Computed values

Formula; Symmetry; System; Theory; Result
PbSn₂GeTe₄; Cm; temperature: 600, doping: 19; a constant relaxation time in r2SCAN; "Seebeck coefficient with 10¹⁹ electrons per cm³ at 600 K from the bands alone -362 μV/K; Seebeck coefficient with 10¹⁹ holes per cm³ at 600 K from the bands alone 378 μV/K"
AgInTeSe; I212121; temperature: 600, bands: hse06, doping: 19; Boltzmann transport at a constant relaxation time (r2SCAN's bands fitted to HSE06's, with spin-orbit coupling); "Seebeck coefficient with 10¹⁹ electrons per cm³ at 600 K from the bands alone -121 μV/K; conductivity mass with 10¹⁹ electrons per cm³ at 600 K 0.13 mₑ; complexity factor with 10¹⁹ electrons per cm³ at 600 K 0.7; peak power factor with electrons at 600 K for 10 fs 3.1 μW/(cm K²); peak power factor with electrons at 600 K for 10 fs along the best axis 3.2 μW/(cm K²); ratio of the best axis's peak power factor with electrons at 600 K to the worst axis's at that doping 1.1"